Calculations on orthorhombic Bi2In2Y5 (Cmce) with r2SCAN+rVV10 yield a total DOS at the Fermi energy calculated with SOC of 0.41 per eV per atom.
Calculations on the (111) surface of V6GaSi (Pm-3) (ending in 3 V over Ga) with r²SCAN yield a workfunction of 3.9 eV.
With r2SCAN+rVV10, we obtain for cubic AgCaSrSb (F-43m) an average net Bader charge per Sr atom of 1.34 e, an average net Bader charge per Ca atom of 1.38 e, an average net Bader charge per Ag atom of -0.99 e and an average net Bader charge per Sb atom of -1.74 e.
Calculations on the orthorhombic Ga2SrS4(023) surface (Cccm) (half a layer of Ga2S2 termination above S, from the bulk band edges) with HSE yield a surface ionisation energy of 6.7 eV.
Calculations on tetragonal Zn2CoTi3 (P4/mmm) with r²SCAN yield a formation energy of -0.3 eV per atom.
With r2SCAN+rVV10, we obtain for orthorhombic ordered SnSe0.5S1.5 (Pmn2_1) an E above hull of 7 meV per atom, a cohesive energy of 3.64 eV per atom, a ρ of 4.76 g/cm³ and an energy of formation including the spin-orbit interaction of -0.489 eV per atom.
With r²SCAN, we obtain for rhombohedral ZnAg2Sr4 (R-3m) a L* (CIELAB colour) of 79, an a* of 11, a color parameter b* of 16 and a CIELAB chroma of 19.
With r²SCAN, we obtain for a (100) film of FeIr2Pt (about 8 Å thick) a density of electronic states g(E) within roughly 0.2 eV on either side of the Fermi level of 0.826 states/eV per atom, a near-EF spin polarization of -9.04 % and a highest spin magnetic moment among all atomic sites of 3.304 μB.
With r2SCAN+U, we obtain for Rb2NaMoOF5 (Fmm2) a conduction-band effective mass along c of 7.8 m₀ and an effective electron mass in the a direction of 8.7 m₀.
With r2SCAN shifted to the HSE06 gap, we obtain for rhombohedral Sc3AgCs2F12 (R-3m) a static index of refraction (electronic only) of 1.49, an ion-clamped dielectric constant of 2.22, an index of refraction n for 589 nm light of 1.50, a long-wavelength birefringence of 0.047, a birefringence at 589 nm of 0.050 and a constringence of 71.
Calculations on the hydrogen interstitial in triclinic Y2MoO12Se3 (P-1) with r2SCAN with HSE06 band edges yield a zero-phonon line for hole capture in charge state 0 of 2.82 eV, a structural relaxation energy after a defect of charge 0 captures a hole of 0.74 eV, an average phonon energy ⟨ħω⟩ for hole trapping at a defect of charge 0 of 87 meV, a HR factor S, lower limit (h⁺ capture, charge state 0) of 8.5, a classical activation energy for non-radiative capture of a hole by the defect with charge 0 of 1.45 eV and a peak photon energy emitted if hole capture by the 0 charge state is radiative of 2.08 eV.
With r²SCAN, we obtain for Zn2Ge2AsP3 (C2) a root-mean-square displacement of Zn along one axis at 298 K of 0.097 Å, a root-mean-square displacement of Ge along one axis at 298 K of 0.081 Å, a root-mean-square displacement of As along one axis at 298 K of 0.082 Å and a root-mean-square displacement of P along one axis at 298 K of 0.082 Å.